[DFT-r2SCAN] CuScS2 (space group C2/m, No. 12): gap slope with pressure = -26.8 meV/GPa, theoretical gap slope with log volume = 2.02 eV, theoretical least direct gap slope with log volume = 1.99 eV, hydrostatic bulk modulus = 75.3 GPa